DFT results

Q: What does DFT (r2SCAN) give for Ce$_{2}$CsNiS$_{5}$ (space group #71)?
A: The Cs 5p orbital occupancy per atom is 6.0, the occupied Cs 5p band centre relative to E$_{F}$ is -8.14 eV, the Ce 5d orbital occupancy per atom is 2.0, the Ce 4f orbital occupancy per atom is 1.1, the occupied Ce 4f band centre relative to E$_{F}$ is -0.88 eV and the Ni 3d orbital occupancy per atom is 8.5.

Q: What does r2SCAN+rVV10 give for At$_{2}$BrLa (space group #63)?
A: The mean atoms-in-molecules (AIM) charge on La is 1.85 e, the mean atoms-in-molecules (AIM) charge on At is -0.58 e and the mean atoms-in-molecules (AIM) charge on Br is -0.69 e.

Q: What does r2SCAN+U give for NiO$_{6}$PaSr$_{2}$ (space group #12)?
A: The formation energy from the elements is -2.95 eV per atom.

Task: estimate the r2SCAN and HSE06 result for AsFMnSr (space group #129).
Answer: frequency of the most intense IR-active phonon 231 1/cm, intensity of the strongest infrared line 283 km/mol, infrared intensity sum 1006 km/mol and highest polar longitudinal optical phonon frequency 371 1/cm

Q: What does r2SCAN+rVV10 give for ML PtSe$_{2}$ supported on RuO$_{2}$(110)?
A: The work of separation without relaxation is 0.453 J m⁻², the interface distance d is 2.203 angstrom, the contact work function is 5.462 eV and the ΔE$_{vac}$ on adding the sheet is -0.178 eV.

Task: estimate the r2SCAN with HSE06's shift result for amorphous Bi40Ga27Ti16Te17 oxide (remark: a learned potential made the glass).
Answer: calculated Tauc optical gap 3.811 eV and refractive index at 633 nm 2.216

Task: estimate the DFT (r2SCAN) result for Cd$_{2}$Cu$_{8}$GdLiS$_{12}$Se$_{4}$Sn$_{4}$ (space group #6).
Answer: ρ$_{calc}$ 4.95 g/cm^3, energy above the lowest-energy combination of other phases 54 meV atom⁻¹ and cohesive energy per atom 3.66 eV per atom

Q: What does DFT (r2SCAN) give for Al$_{7}$Au$_{12}$La$_{2}$ (space group #174)?
A: The plasma frequency is 3.45 eV, the rms Fermi velocity ⟨v_F²⟩^(1/2) is 4.59 ×10⁵ m/s, the interconnect figure of merit ρλ is 20.4 ×10⁻¹⁶ Ω m², the ħω_p,min is 2.85 eV, the Drude plasma energy (maximum over directions) is 4.41 eV and the electrical resistivity times electron mean free path (ρ·λ) for transport along the best axis is 13.3 ×10⁻¹⁶ Ω m².

Task: estimate the DFT (r2SCAN) result for F$_{8}$Na$_{5}$Tl (space group #82).
Answer: cell volume per atom 11.8 Å^3/atom

Q: What does r2SCAN+D3(BJ) give for Bi2Te3-type indium(III) telluride (space group #166)?
A: The electronic density of states near the Fermi level (within about 0.2 eV) is 0.231 states/eV per atom.

Task: estimate the DFT (r2SCAN) result for ordered Ta$_{2}$W$_{0.5}$Mo$_{0.5}$ (space group #123).
Answer: N_5d(E$_{F}$) of Ta in states/(eV·Ta atom) 0.70, N_5d(E$_{F}$) of W in states/(eV·W atom) 0.87 and N_4d(E$_{F}$) of Mo in states/(eV·Mo atom) 0.90

Task: estimate the hybrid DFT (HSE06) result for manganese (space group #166) (at 5 GPa) (remark: doubtful: the cells may differ in a second way, such as a distortion that only some of them made, so their differences needn't come from the stated change).
Answer: lowest optical phonon frequency at Γ (imaginary shown as negative) 18.37 1/cm

Q: What does DFT (r2SCAN) give for Sr2Mg5Zn12 (space group R-3m)?
A: The absorption cross section per unit volume of a small sphere in water from 400 to 700 nm is 12 μm²/μm³ and the absorption cross section per unit volume of a small sphere in water from 700 to 1350 nm is 2.6 μm²/μm³.

Experimentally, PtS2 (P-3m1) has a formation enthalpy of -108.8 kJ/mol and a cohesive energy of 4.25 eV per atom (heats of formation).
Task: estimate the the RPA on formation and cohesion (on r2SCAN's orbitals) result for 1T-platinum disulfide (space group #164).
Answer: ACFDT-RPA formation energy -0.36 eV per atom and atomisation energy per atom within the random phase approximation (RPA) 4.05 eV per atom

Q: What does DFT (LDA) give for AgGa$_{2}$Zr (space group #123) (at 1.5 GPa)?
A: The electronic density of states near the Fermi level (within about 0.2 eV) is 0.343 states/eV per atom and the Fermi-surface average of v$_{F}$ is 6.391 10⁵ m/s.

Task: estimate the DFT (r2SCAN) result for CeYZn2As2O2 (space group P4mm).
Answer: Ce 5d orbital occupancy per atom 1.3, Ce 4f orbital occupancy per atom 1.2 and Y 4d orbital occupancy per atom 1.3